{"compound": "tetragonal Ag2HgSnTe4", "space_group": "P-42m", "method": "r2SCAN+rVV10, from the elastic constants", "polycrystalline longitudinal sound velocity [km/s]": 3.02, "polycrystalline transverse sound velocity [km/s]": 1.34, "Debye temperature (TD) derived from the elastic tensor [K]": 139}
{"compound": "HfSnO4", "space_group": "Cmmm", "method": "r2SCAN, from the elastic constants", "polycrystalline longitudinal sound velocity [km/s]": 6.62, "polycrystalline transverse sound velocity [km/s]": 3.58, "Debye temperature (TD) derived from the elastic tensor [K]": 502}
{"compound": "Mg2RuO4", "space_group": "P4122", "method": "r2SCAN, from the elastic constants", "polycrystalline longitudinal sound velocity [km/s]": 7.35, "polycrystalline transverse sound velocity [km/s]": 3.79, "Debye temperature (TD) derived from the elastic tensor [K]": 568}
{"compound": "hexagonal ThNiSn", "space_group": "P6_3mc", "method": "r2SCAN, from the elastic constants", "polycrystalline longitudinal sound velocity [km/s]": 4.19, "polycrystalline transverse sound velocity [km/s]": 2.31, "Debye temperature (TD) derived from the elastic tensor [K]": 267}